Calculated properties

r2SCAN predicts that tetragonal calcium orthostannate [I4/mmm, tetragonal] has a cell volume V of 192.9 Å³ and a number of formula units Z of 2. r2SCAN+rVV10 gives WBSe3 [P3m1] a cell volume V of 189.2 Å³ and a number of atoms in the cell of 10. PBEsol predicts that monoclinic Ir3SSeTe4 [Cm, monoclinic] has a cell volume V (Z = 2) of 387.3 Å³. r2SCAN+rVV10 gives gamma-silver iodide a cell volume V (Z = 4) of 276.9 Å³. r2SCAN+SOC gives Mo2CSi [Pmn21] a cell volume V of 103.0 Å³ and a number of formula units Z of 2. rSCAN predicts that orthorhombic O5STi [Pnma, orthorhombic] has a cell volume V (28 atoms) of 381.6 Å³. rev-vdW-DF2 gives AlTe [P63/mmc] a cell volume V of 121.0 Å³, a number of atoms in the cell of 4 and a volume per atom of 30.26 Å³. PBEsol predicts that cubic La3Mg [Pm-3m, cubic] has a cell volume V of 126.7 Å³ and a number of atoms in the cell of 4. r2SCAN predicts that rhombohedral Ag2Cu15La2 [R-3m, rhombohedral] has a cell volume V (hexagonal axes) of 832.8 Å³ and a number of formula units Z of 3. r2SCAN0 gives tetragonal As2BeGe [I-42d, tetragonal] a cell volume V (Z = 4) of 310.6 Å³ and a volume per atom of 19.41 Å³. r2SCAN predicts that Ba2Ag2SeSF2 [P4mm] has a cell volume V (Z = 1) of 174.4 Å³. PBE+D3(BJ) predicts that hexagonal CdPbSe2 [P-6m2, hexagonal] has a cell volume V of 268.9 Å³ and a number of formula units Z of 2. PBEsol gives trigonal MgS6Zn5 [P3m1, trigonal] a cell volume V of 236.9 Å³, a number of atoms in the cell of 12 and a volume per atom of 19.75 Å³. MACE-MPA-0 (machine-learned potential) predicts that Al3GaAs4 [P3m1] has a cell volume V of 188.6 Å³ and a number of formula units Z of 1. PBE gives monoclinic CCr2NNbRu [Pm, monoclinic] a cell volume V of 134.0 Å³, a number of formula units Z of 2 and a volume per atom of 11.17 Å³. PET-OMat-S (machine-learned potential) predicts that CsO [Immm] has a cell volume V of 220.0 Å³ and a number of atoms in the cell of 8.